First-principles data

copper molybdenum oxide Cu6MoO8 (Pm-3)
functional: HSE06
remark: the magnetic order is undecided
net moment: 0.00 μB per formula unit

potassium thallium uranium bromide KTlUBr6 (P-31c)
functional: r2SCAN+U
net moment: 2.00 μB per formula unit